Formula & Symmetry & Method & Result \\
\hline
rhombohedral Cu₄MgSc₃ & R-3m, #166 & DFT-r2SCAN & ΔE_hull 8 meV atom⁻¹; E_coh 3.90 eV atom⁻¹; density of states at the Fermi energy 0.53 per eV per atom; band-structure Sommerfeld coefficient γ_band 9.92 mJ/(mol K²); mass density 5.19 g/cm³ \\
CaAg2Ge2 & I4/mmm & DFT-r2SCAN & ΔE_hull 15 meV atom⁻¹; E_coh 3.44 eV atom⁻¹; density of states at the Fermi energy 0.27 per eV per atom; band-structure Sommerfeld coefficient γ_band 3.15 mJ/(mol K²); mass density 6.54 g/cm³ \\
tetragonal In₈CuSr₂ & P4/mmm, #123 & DFT-r2SCAN & ΔE_hull 79 meV atom⁻¹; E_coh 2.72 eV atom⁻¹; density of states at the Fermi energy 0.52 per eV per atom; band-structure Sommerfeld coefficient γ_band 13.4 mJ/(mol K²); mass density 6.73 g/cm³ \\
MgHf3Pd12 & P4/mmm & DFT-r2SCAN & ΔE_hull 0.0 meV atom⁻¹; E_coh 5.18 eV atom⁻¹; density of states at the Fermi energy 0.29 per eV per atom; band-structure Sommerfeld coefficient γ_band 10.9 mJ/(mol K²); mass density 12.17 g/cm³; ΔHf (incl. SOC) -0.801 eV atom⁻¹ \\